Calculated properties

Calculations on Ti₃W(001) (space group P2₁/m) with r2SCAN yield a H₂O adsorption energy (r2SCAN) of -0.84 eV, a NH₃ adsorption energy (r2SCAN) of -0.98 eV and an E_ads(H₂O) − E_ads(NH₃) (r2SCAN) of 0.145 eV.